Simulation summary

formula; space group; theory; remark; result
AlCu2GaSe4; P222_1, No. 17; r2SCAN; -; net moment 0.00 μB/formula unit
AgBiO2; P21/m; HSE06; -; net magnetic moment 0.00 μB per formula unit
SrCo4B; Pnma; PBE; another spin order may be lower; magnetic moment per formula unit 4.19 μB
Fe3Ni; R-3m, No. 166; LAK; -; total magnetic moment 8.97 μB/formula unit
Co3Cu3Sn2; R-3m, No. 166; PBE; another spin order may be lower; magnetic moment per formula unit 3.14 μB
HgAlF5; Immm; r2SCAN; -; magnetic moment per formula unit 0.00 μB
As2LiLuZn; P3m1, No. 156; r2SCAN; -; net moment 0.00 μB/formula unit
Ca15GeIn31LiO64; R3m, No. 160; r2SCAN; -; total magnetic moment per formula unit 0.00 μB
IrLi; P-6m2, No. 187; PBEsol; -; net moment m per formula unit 0.00 Bohr magnetons
CsCuF4Li; P4/mmm, No. 123; rVV10; another spin order may be lower; total magnetic moment per formula unit 1.00 μB
Na2PuBr2Cl4; C2/m; r²SCAN+U; -; total magnetic moment per formula unit 4.00 μB
AsF6Hg3; P-31m, No. 162; r²SCAN+rVV10; -; total spin moment 0.00 μB/formula unit